[r2SCAN] Ba5Ga2Si2 in Ima2: Fermi velocity vF (rms) = 1.86 ×10⁵ m/s, maximum plasma frequency = 1.30 eV